{"formula": "orthorhombic LaSc2Ga4", "sg": "Immm, #71", "xc": "r²SCAN", "elastic stiffness constant C11 [GPa]": 156, "elastic stiffness constant C12 [GPa]": 44.0, "elastic stiffness constant C13 [GPa]": 38.4, "elastic stiffness constant C22 [GPa]": 117, "elastic stiffness constant C23 [GPa]": 45.9, "elastic stiffness constant C33 [GPa]": 171}
{"formula": "triclinic LaO2", "sg": "P-1, #2", "xc": "r²SCAN", "elastic stiffness constant C24 [GPa]": -11.9, "elastic stiffness constant C25 [GPa]": -3.4, "elastic stiffness constant C26 [GPa]": 15.4, "elastic stiffness constant C34 [GPa]": -0.1, "elastic stiffness constant C35 [GPa]": -13.0, "elastic stiffness constant C36 [GPa]": 10.6}
{"formula": "monoclinic La3SnO", "sg": "C2/m, #12", "xc": "r2SCAN+rVV10", "elastic stiffness constant C46 [GPa]": -3.3}
{"formula": "tetragonal Cu2ZnSiSe4", "sg": "I-42m, #121", "xc": "r²SCAN", "elastic stiffness constant C11 [GPa]": 98.8, "elastic stiffness constant C12 [GPa]": 58.7, "elastic stiffness constant C13 [GPa]": 58.6, "elastic stiffness constant C33 [GPa]": 97.5, "elastic stiffness constant C44 [GPa]": 43.0, "elastic stiffness constant C66 [GPa]": 42.4}
{"formula": "trigonal SbP2O6F2", "sg": "P-3, #147", "xc": "r2SCAN+rVV10", "elastic stiffness constant C15 [GPa]": -0.4}
{"formula": "monoclinic Ni4IrCu", "sg": "C2/m, #12", "xc": "r²SCAN", "elastic stiffness constant C44 [GPa]": 76.7, "elastic stiffness constant C55 [GPa]": 92.2, "elastic stiffness constant C66 [GPa]": 110, "elastic stiffness constant C15 [GPa]": 35.4, "elastic stiffness constant C25 [GPa]": -38.4, "elastic stiffness constant C35 [GPa]": 5.3}
{"formula": "Y2Rh2ZnAl", "sg": "Ibam", "xc": "r²SCAN", "elastic stiffness constant C44 [GPa]": 38.0, "elastic stiffness constant C55 [GPa]": 21.9, "elastic stiffness constant C66 [GPa]": 36.8}
{"formula": "TiCuZn", "sg": "P-6m2", "xc": "r²SCAN", "elastic stiffness constant C11 [GPa]": 259, "elastic stiffness constant C12 [GPa]": 85.3, "elastic stiffness constant C13 [GPa]": 77.8, "elastic stiffness constant C33 [GPa]": 179, "elastic stiffness constant C44 [GPa]": 20.8}
{"formula": "tetragonal TaCuZn2", "sg": "P4/mmm, #123", "xc": "r²SCAN", "elastic stiffness constant C11 [GPa]": 259, "elastic stiffness constant C12 [GPa]": 92.7, "elastic stiffness constant C13 [GPa]": 126, "elastic stiffness constant C33 [GPa]": 180, "elastic stiffness constant C44 [GPa]": 116, "elastic stiffness constant C66 [GPa]": 48.4}
{"formula": "tetragonal BaSrCa2Sb2O", "sg": "I4mm, #107", "xc": "r2SCAN+rVV10 and r2SCAN", "elastic stiffness constant C11 [GPa]": 93.6, "elastic stiffness constant C12 [GPa]": 33.6, "elastic stiffness constant C13 [GPa]": 23.7, "elastic stiffness constant C33 [GPa]": 73.4, "elastic stiffness constant C44 [GPa]": 24.7, "elastic stiffness constant C66 [GPa]": 53.6}
{"formula": "monoclinic Ca(BF4)F", "sg": "C2/c, #15", "xc": "r²SCAN", "remark": "elastically unstable", "elastic stiffness constant C11 [GPa]": 72.9, "elastic stiffness constant C12 [GPa]": 3.7, "elastic stiffness constant C13 [GPa]": 32.3, "elastic stiffness constant C22 [GPa]": 9.3, "elastic stiffness constant C23 [GPa]": 3.3, "elastic stiffness constant C33 [GPa]": 51.5}
{"formula": "Cd5TeS4", "sg": "R3m", "xc": "r2SCAN+rVV10", "elastic stiffness constant C11 [GPa]": 84.0, "elastic stiffness constant C12 [GPa]": 46.3, "elastic stiffness constant C13 [GPa]": 41.2, "elastic stiffness constant C33 [GPa]": 89.2, "elastic stiffness constant C44 [GPa]": 12.3, "elastic stiffness constant C14 [GPa]": -6.7}
{"formula": "Y5CuZn4", "sg": "P4/mmm", "xc": "r²SCAN", "elastic stiffness constant C11 [GPa]": 104, "elastic stiffness constant C12 [GPa]": 47.0, "elastic stiffness constant C13 [GPa]": 49.6, "elastic stiffness constant C33 [GPa]": 102, "elastic stiffness constant C44 [GPa]": 44.3, "elastic stiffness constant C66 [GPa]": 45.1}
{"formula": "trigonal LaCrWO6", "sg": "P-31c, #163", "xc": "r2SCAN+U", "elastic stiffness constant C11 [GPa]": 262, "elastic stiffness constant C12 [GPa]": 131, "elastic stiffness constant C13 [GPa]": 102, "elastic stiffness constant C33 [GPa]": 176, "elastic stiffness constant C44 [GPa]": 54.0, "elastic stiffness constant C15 [GPa]": 23.2}
{"formula": "orthorhombic Ca2Fe2O5", "sg": "Ima2, #46", "xc": "r2SCAN+U", "elastic stiffness constant C11 [GPa]": 207, "elastic stiffness constant C12 [GPa]": 109, "elastic stiffness constant C13 [GPa]": 89.9, "elastic stiffness constant C22 [GPa]": 241, "elastic stiffness constant C23 [GPa]": 81.4, "elastic stiffness constant C33 [GPa]": 224}
{"formula": "orthorhombic Nb5Bi", "sg": "Cmmm, #65", "xc": "r²SCAN", "elastic stiffness constant C44 [GPa]": 65.1, "elastic stiffness constant C55 [GPa]": 67.5, "elastic stiffness constant C66 [GPa]": 6.1}
{"formula": "quaternary Heusler TiFeCoAl", "xc": "r²SCAN", "elastic stiffness constant C11 [GPa]": 405, "elastic stiffness constant C12 [GPa]": 108, "elastic stiffness constant C44 [GPa]": 150}
{"formula": "tetragonal CaMg8Rh4", "sg": "I4/mmm, #139", "xc": "r²SCAN", "elastic stiffness constant C11 [GPa]": 148, "elastic stiffness constant C12 [GPa]": 38.9, "elastic stiffness constant C13 [GPa]": 43.0, "elastic stiffness constant C33 [GPa]": 158, "elastic stiffness constant C44 [GPa]": 22.5, "elastic stiffness constant C66 [GPa]": 25.6}
{"formula": "monoclinic Ca3La2Sb3O14", "sg": "C2/m, #12", "xc": "r²SCAN", "elastic stiffness constant C11 [GPa]": 218, "elastic stiffness constant C12 [GPa]": 91.0, "elastic stiffness constant C13 [GPa]": 80.8, "elastic stiffness constant C22 [GPa]": 269, "elastic stiffness constant C23 [GPa]": 83.5, "elastic stiffness constant C33 [GPa]": 277}
{"formula": "trigonal PdPt2Sn6", "sg": "P-3m1, #164", "xc": "r²SCAN", "elastic stiffness constant C11 [GPa]": 138, "elastic stiffness constant C12 [GPa]": 79.9, "elastic stiffness constant C13 [GPa]": 84.5, "elastic stiffness constant C33 [GPa]": 135, "elastic stiffness constant C44 [GPa]": 29.1, "elastic stiffness constant C14 [GPa]": 2.3}
{"formula": "monoclinic Pd8Cu2Bi", "sg": "C2/m, #12", "xc": "r²SCAN", "elastic stiffness constant C11 [GPa]": 234, "elastic stiffness constant C12 [GPa]": 144, "elastic stiffness constant C13 [GPa]": 115, "elastic stiffness constant C22 [GPa]": 202, "elastic stiffness constant C23 [GPa]": 141, "elastic stiffness constant C33 [GPa]": 236}
{"formula": "monoclinic Ba2CoMnAl2F14", "sg": "C2/c, #15", "xc": "r2SCAN+U", "elastic stiffness constant C44 [GPa]": 29.2, "elastic stiffness constant C55 [GPa]": 30.1, "elastic stiffness constant C66 [GPa]": 31.2, "elastic stiffness constant C15 [GPa]": -6.5, "elastic stiffness constant C25 [GPa]": -3.0, "elastic stiffness constant C35 [GPa]": 4.9}
{"formula": "KFeS2", "sg": "C2/c", "xc": "r²SCAN", "elastic stiffness constant C46 [GPa]": -1.7}
{"formula": "monoclinic Y4Pt5Zn", "sg": "C2/m, #12", "xc": "r²SCAN", "elastic stiffness constant C44 [GPa]": 54.6, "elastic stiffness constant C55 [GPa]": 31.1, "elastic stiffness constant C66 [GPa]": 48.5, "elastic stiffness constant C15 [GPa]": 3.1, "elastic stiffness constant C25 [GPa]": 0.6, "elastic stiffness constant C35 [GPa]": 1.9}